Calculated properties

crystal & space group & theory & vibrational entropy (50 K) [J/(mol K)] & vibrational entropy (100 K) [J/(mol K)] & vibrational entropy (200 K) [J/(mol K)] & vibrational entropy (298 K) [J/(mol K)] & vibrational entropy (600 K) [J/(mol K)] & vibrational entropy (1000 K) [J/(mol K)] \\
\hline
AsSBr & P2$_{1}$/c, no. 14 & r2SCAN+rVV10 & 19.5 & 45.9 & 85.5 & 112.2 & 162.6 & 200.1 \\
Fe$_{3}$Co$_{3}$Si$_{2}$ & R3m, no. 160 & r2SCAN & 4.0 & 32.0 & 112.0 & 176.8 & 306.4 & 406.4 \\